DFT results

Q: What does r2SCAN with HSE06 band edges give for F_O in fergusonite lanthanum niobate (C2/c) (Wyck. 8f, x/a = 0.15, y/b = 0.29, z/c = 0.66)?
A: The E(0/1+) - E_VBM is 4.18 eV and the E(1-/0) - E_VBM is 4.66 eV.

Task: estimate the hybrid DFT (HSE06) result for Cl_O in ErMoO₄Cl (C2/m) (8j, frac. coords. 0.2 0.31 0.15) (remark: 4f levels left out).
Answer: E(0/1+) - E_VBM 2.23 eV and E_CBM - E(0/1+) 1.53 eV

Q: What does r2SCAN with HSE06 band edges give for Ge_At in GeAt₄O₁₂ (P1̄) (2i Wyckoff site with reduced coordinates (0.01, 0.72, 0.33))?
A: The E(1-/1+) - E_VBM is 0.74 eV, the E_CBM - E(1-/1+) is 2.56 eV, the E(2-/1-) - E_VBM is 2.23 eV, the E_CBM - E(2-/1-) is 1.08 eV, the E(3-/2-) - E_VBM is 2.33 eV and the E_CBM - E(3-/2-) is 0.98 eV.

Q: What does hybrid DFT (HSE06) give for Mg on Ga's site in La3GaO6 (Cmc21)?
A: The E(1-/0) - E_VBM is 0.95 eV and the E_CBM - E(1-/0) is 4.53 eV.